Calculated properties

| compound | space group | method | result |
|---|---|---|---|
| B2 CoAl | Pm-3m | r2SCAN | unit-cell volume 22.76 Å³; number of formula units Z 1 |
| K1 P1 Sr1 | No. 216 | PBEsol | volume of the unit cell (Z = 4) 392.1 Å³ |
| SiBr4 | I-43m | PBEsol+D3(BJ) | cell volume (Z = 2) 355.3 Å³ |
| C5 Cr1 Ta5 W1 | No. 8 | r2SCAN | volume of the conventional unit cell (24 atoms) 292.3 Å³ |
| C3 Hf2 Ti1 | No. 139 | PBEsol | conventional cell volume (12 atoms) 138.3 Å³; volume per atom 11.52 Å³ |
| C<sub>5</sub>H<sub>7</sub>N<sub>3</sub>O<sub>3</sub> | No. 14 | SevenNet-0+D3(BJ) (machine-learned potential) | unit cell volume (Z = 4) 657.9 Å³ |
| Ag1 K3 O2 | No. 72 | r2SCAN | unit cell volume (24 atoms) 488.4 Å³ |
| Al1 Ru1 W1 | No. 107 | PET-MAD-S 1.6 (machine-learned potential) | volume of the unit cell (6 atoms) 85.55 Å³ |
| H1 K1 Pd2 | No. 227 | mBEEF | unit-cell volume 553.6 Å³; number of atoms in the cell 32 |
| Al1 Sr1 | No. 166 | PBEsol | volume of the unit cell (hexagonal axes, 12 atoms) 428.8 Å³ |
| P2 Y1 | No. 191 | r2SCAN | cell volume 55.96 Å³; number of formula units Z 1; volume per atom 18.65 Å³ |
| Mo1 N1 Na3 O3 | No. 31 | r2SCAN | conventional cell volume (Z = 2) 252.5 Å³ |
| potassium difluoroiodate (KIO<sub>2</sub>F<sub>2</sub>) | No. 29 | PBEsol | unit cell volume 414.9 Å³; number of formula units Z 4; volume per atom 17.29 Å³ |
| Co1 Mn7 O8 | No. 216 | r2SCAN | unit-cell volume (Z = 4) 806.4 Å³ |
| Fe3 Pt1 | No. 225 | r2SCAN | unit cell volume 207.8 Å³; number of atoms in the cell 16 |
| Ca3 Ge2 Pd1 Sn3 | No. 189 | r2SCAN | unit cell volume (9 atoms) 213.3 Å³ |